PET-OMat corrected by r2SCAN+U, by classical dynamics gives cerium brannerite (CeTi₂O₆) (element: O, temperature: 1200, vacancies: 2) a log₁₀ D*(O) (value or upper bound, 1200 K, 2% O vacancies, MD with a DFT-corrected MLIP) of -7.09 cm²/s, a log₁₀ σ_O (ionic, 1200 K, 2% of O sites vacant, value or upper limit) of -1.39 log₁₀ of S/cm and an Arrhenius barrier E_act for O diffusion at a vacancy fraction of 2% on O sites, by MD with a DFT-corrected force field of 0.62 eV.